YSc$_2$Au$_6$ [C2/m]; DFT (r2SCAN); interband ε2 (0.5 eV): 67; interband ε2 (0.75 eV): 40; interband ε2 (1 eV): 25; interband ε2 (1.25 eV): 22; interband ε2 (1.5 eV): 18; interband ε2 (2 eV): 17
RuPt$_6$Zn [P4/mmm]; DFT (r2SCAN); interband ε2 (3 eV): 15; interband ε2 (5 eV): 5.4
Ca$_2$PdPt$_3$Ge$_4$ [P$\bar{4}$m2]; DFT (r2SCAN); interband ε2 (3 eV): 6.2; interband ε2 (5 eV): 6.4
Sc$_2$Pd$_3$Cu$_4$ [C2/m]; DFT (r2SCAN); interband ε2 (3 eV): 16; interband ε2 (5 eV): 8.3